CuPd8V2 in C2/m by DFT-r2SCAN -> vanadium 3d density of states at the Fermi energy per eV per vanadium atom 1.63, palladium 4d density of states at the Fermi energy per eV per palladium atom 0.43, copper 3d density of states at the Fermi energy per eV per copper atom 0.22
Ga7RhBa2 in P-4m2 by DFT-r2SCAN -> barium 5d density of states at the Fermi energy per eV per barium atom 0.28, rhodium 4d density of states at the Fermi energy per eV per rhodium atom 0.61, gallium 4s density of states at the Fermi energy per eV per gallium atom 0.053, gallium 4p density of states at the Fermi energy per eV per gallium atom 0.21
VPd5Pt5 in P1 by DFT-r2SCAN -> vanadium 3d density of states at the Fermi energy per eV per vanadium atom 1.25, palladium 4d density of states at the Fermi energy per eV per palladium atom 0.80, platinum 5d density of states at the Fermi energy per eV per platinum atom 1.02
Au3PdLa4 in Pmm2 by DFT-r2SCAN -> lanthanum 5d density of states at the Fermi energy per eV per lanthanum atom 1.07, lanthanum 4f density of states at the Fermi energy per eV per lanthanum atom 0.11, palladium 4d density of states at the Fermi energy per eV per palladium atom 0.096, gold 5d density of states at the Fermi energy per eV per gold atom 0.052